Computed values

TiAg2Sb in P4/mmm by DFT-PBEsol => Debye temperature derived from elastic moduli 284.9 K
magnesium plutonium bromide (MgPuBr4) in P2/m, #10 by r²SCAN+rVV10 => electron effective mass along a direction 2° from [001] 0.43 m0, electron effective mass along b 0.46 m0, electron eff. mass (2° off the (100) normal) 1.9 m0
SnO2(110) (P42/mnm)/Ca4Sb2O(001) (I4/mmm) interface by r²SCAN+rVV10 with HSE06 band edges => valence band offset (film relative to the substrate) -3.50 eV, conduction band offset (film relative to the substrate) -2.01 eV
titanium manganese iridium silicide (TiMnIrSi) in F-43m, #216, at a temperature of 600 K by DFT-r2SCAN => cubic force at classical thermal amplitudes (% of harmonic) 15, four-phonon share of heat-carrying phonon scattering in per cent 7, percentage of lattice thermal conductivity from wave-like tunnelling 2
Ag3Zn2In2 intermetallic in P-1, #2 by DFT-r2SCAN => EFG tensor eigenvalue Vzz for Zn 3.16 ×10²¹ V/m², Zn quadrupolar asymmetry parameter ηQ 0.41, size of the Zn NMR quadrupolar coupling CQ 9.33 MHz, highest ν_NQR(Zn) 2.72 MHz, EFG tensor eigenvalue Vzz for In 13.0 ×10²¹ V/m², In quadrupolar asymmetry parameter ηQ 0.36
rubidium cerium scandium selenide (RbCeScSe5) in Cmcm, #63 by r²SCAN+rVV10 shifted to the HSE06 gap => refractive index along the a axis at 589 nm 3.53, index of refraction for b-polarized light (589 nm) 3.57, refractive index for 589 nm light polarised parallel to the c-axis 3.09
strontium silver phosphide (SrAgP) in P63/mmc, #194 by r²SCAN shifted to the HSE06 gap => ordinary index no at 589 nm (E ⊥ c) 3.94, refractive index for 589 nm light polarised parallel to the c-axis 3.38
Si0.57Ca0.43O1.57 glass by r²SCAN with HSE06's shift (remark: a learned potential made the glass) => computed Tauc bandgap Eg 6.261 eV, RI at 633 nm 1.605
Ba2Ca3Ag2 intermetallic in C2/m, #12, (110) surface, 4.2 Å thick film by DFT-HSE06 => work function 2.5 eV
tin germanide (Sn3Ge2) in Imm2, #44 by DFT-r2SCAN => volume 30 Å^3/atom
Hf0.952Cr0.048Se2 in P-3m1, #164, random-alloy phase by r²SCAN+rVV10 => formation energy per atom -1.5 eV per atom
CrAgTe4 in P2/m by PBEsol+SOC (remark: not the ground state) => total magnetic moment per atom 0.5 Bohr magnetons per atom
strontium chromium nitride (Sr3CrN4) in Pmn21, #31 by DFT-r2SCAN => avg. Bader vol. (Sr) 19.5 Å³, avg. Bader vol. (Cr) 8.2 Å³, avg. Bader vol. (N) 19.6 Å³
SrS2O6 in R3 by r²SCAN and r²SCAN+rVV10 (remark: signs depend on the cell's orientation) => linear EO (Pockels) coefficient r22 -2.49 pm/V, linear EO (Pockels) coefficient r33 -0.40 pm/V, linear EO (Pockels) coefficient r13 0.21 pm/V, linear EO (Pockels) coefficient r51 0.10 pm/V, linear EO (Pockels) coefficient r41 0.09 pm/V, linear EO (Pockels) coefficient r11 -0.04 pm/V
tetragonal LaOF in P4/nmm, O vacancy by r²SCAN with HSE06 band edges (remark: further charges may be stable) => luminescence band width at 300 K for capture of a hole by the defect with charge +1 0.66 eV
strontium calcium rhodium phosphide (SrCaRhP) in Amm2, #38 by DFT-r2SCAN => solar absorptance αs (opaque) 58 %, visible light transmittance of a 10 nm film 31 %, width of the photon-energy range with hyperbolic dispersion 0.00 eV, mean interband ε″ (800–2500 nm) 7.7
lithium copper tungsten oxide (Li4CuWO6) in C2, #5 by r²SCAN+U => distance to the convex hull 57 meV atom⁻¹, theoretical density 5.68 g/cm^3
TiIrAuZn intermetallic in P4mm, #99 by DFT-r2SCAN => shortest Ti–Ir bond length 2.61 Å, shortest Ir–Zn bond length 2.67 Å, shortest Au–Zn bond length 2.75 Å
Mg30NiAlO32 in P4/mmm by r²SCAN+U => shortest Al–O bond length 1.96 Å, shortest Mg–O bond length 1.96 Å, shortest Ni–O bond length 2.14 Å
SrMg3Rh in P21/m by DFT-r2SCAN => average Bader charge of Sr 1.25 e, average Bader charge of Mg 0.68 e, average Bader charge of Rh -3.30 e
SrGa2Se2S2 in Cccm, #66 by r²SCAN+rVV10 => vibrational Helmholtz free energy at 50 K 33 meV atom⁻¹, vibrational Helmholtz free energy at 100 K 28 meV atom⁻¹, vibrational Helmholtz free energy at 200 K 9 meV atom⁻¹, vibrational Helmholtz free energy at 298 K -21 meV atom⁻¹, vibrational Helmholtz free energy at 600 K -156 meV atom⁻¹, vibrational Helmholtz free energy at 1000 K -394 meV atom⁻¹
CsHf2(PO4)3 in R-3c, #167 by r²SCAN shifted to the HSE06 gap => refractive index in the long-wavelength limit 1.67, ion-clamped dielectric constant 2.79, real part of the complex refractive index at 589 nm 1.69, birefringence in the long-wavelength limit 0.026, Δn(589 nm) 0.027, Abbe number (νd) 60
GaHTe in Cm, #8 by r²SCAN+rVV10 => Ga 4s PDOS per atom integrated over occupied states 1.2, mean energy of the filled gallium 4s states measured from the valence band edge -6.38 eV, Ga 4p PDOS per atom integrated over occupied states 1.9, H 1s PDOS per atom integrated over occupied states 1.0, mean energy of the filled hydrogen 1s states measured from the valence band edge -5.68 eV, Te 5s PDOS per atom integrated over occupied states 1.7
Zr7Sn in Fm-3m by DFT-r2SCAN => EFG tensor eigenvalue Vzz for Sn 0.00 ×10²¹ V/m²